Compound; Symmetry; System; Theory; Remark; Result; experimental value
alpha-rhombohedral boron; -; B 1s core level, reference: ZrB2, in space group 191; DFT (r2SCAN); -; "core-level binding energy referenced to the VBM 187.76 eV; XPS binding energy shift -0.14 eV; core-level shift in the initial-state approximation -0.72 eV; final-state contribution to the core-level shift 0.58 eV"; -
stillwellite-type strontium borophosphate; -; -; DFT (r2SCAN); -; bulk modulus K 98 GPa; -
Ba3Fe2RhO9; P63mc, #186; -; r2SCAN+U; -; "DOS effective mass md* of the conduction band 5.7 m_0; effective conduction band density of states (300 K) 3.4e+20 cm⁻³; E(next same-spin CB) − E(lowest CB) 0.00 eV; separation between the spin-up and spin-down conduction band minima 2.32 eV; mh* 5.1 m_0; hole DOS effective mass 5.1 m_0"; -
CaMo2O4; Pnma; -; r2SCAN+U shifted to the HSE06 gap; -; "index of refraction along a at a wavelength of 589 nm 2.36; index of refraction for b-polarized light (589 nm) 2.50; refractive index for 589 nm light polarised parallel to the c-axis 2.41"; -
Tl2HgSiF6; C2/m; -; DFT (r2SCAN); -; "distance to the convex hull 35 meV/atom; cohesion energy 4.01 eV per atom; calculated density 6.90 g/cm³; energy of formation including the spin-orbit interaction -2.502 eV per atom"; -
NiInGaF6; P312, #149; -; r2SCAN+U; -; "rigidity modulus 14.8 GPa; Young's modulus 39.9 GPa; Poisson's coefficient ν 0.35; calculated density 4.19 g/cm³; bulk modulus B 40.3 GPa; Ranganathan–Ostoja-Starzewski anisotropy index 1.1"; -
C12A7; I-4, #82; -; DFT (r2SCAN); -; "rigidity modulus 53.7 GPa; Young's modulus 138 GPa; Poisson's coefficient ν 0.28; calculated density 2.69 g/cm³; bulk modulus B 105 GPa; Ranganathan–Ostoja-Starzewski anisotropy index 0.03"; Ca12Al14O33 (cubic, I-43d): density 2.68 g/cm³ (anhydrous)
LiBaScP2; I-4m2, #119; -; DFT (PBEsol); -; "C13 32.37 GPa; C33 65.27 GPa; C44 24.45 GPa; ν_VRH 0.258; polycrystalline longitudinal sound velocity 4.845 km/s; polycrystalline shear wave velocity 2.768 km/s"; -
Cs3TlV2O8; P-3m1, #164; -; DFT (r2SCAN); -; "distance to the convex hull 22 meV/atom; cohesion energy 4.77 eV per atom; calculated density 5.24 g/cm³; energy of formation including the spin-orbit interaction -2.175 eV per atom"; -
Sc4Hf3TiN8; R-3m; -; DFT (r2SCAN); -; "N 2p orbital occupancy per atom 4.2; occupied N 2p band center relative to the Fermi level -4.93 eV"; -
X2-erbium monosilicate; C2/c, #15; -; hybrid DFT (HSE06); 4f levels left out; computed direct band gap 6.45 eV; -
Y4CoSb; P21/m, #11; -; DFT (r2SCAN); -; "Sb 5p orbital occupancy per atom 3.9; occupied Sb 5p band center relative to the Fermi level -2.88 eV"; -